CuP3O9 (Cc) by r²SCAN -> elastic constant C46 3.8 GPa
ordered Ta0.25Nb0.75Mo (Pmmm) by r²SCAN -> elastic constant C11 397 GPa, elastic constant C12 149 GPa, elastic constant C13 150 GPa, elastic constant C22 329 GPa, elastic constant C23 213 GPa, elastic constant C33 329 GPa
SrMgAu2In (I-4m2) by r²SCAN -> elastic constant C11 73.2 GPa, elastic constant C12 54.3 GPa, elastic constant C13 55.5 GPa, elastic constant C33 101 GPa, elastic constant C44 24.2 GPa, elastic constant C66 22.6 GPa
Ba2SrSnN (P4/mmm) by r²SCAN+rVV10 -> elastic constant C11 67.1 GPa, elastic constant C12 22.5 GPa, elastic constant C13 27.7 GPa, elastic constant C33 76.2 GPa, elastic constant C44 27.1 GPa, elastic constant C66 22.5 GPa